Simulation summary

Compound	Theory	V_(BR) [V]	Electron vd at breakdown [10⁷ cm/s]	Electric field for a hole ionisation coefficient of 10⁴ cm⁻¹ [MV/cm]
0.7-µm-thick GaP layer doped at 1 × 10¹⁵ cm⁻³	VASP (PBE)	30.4	0.726	0.376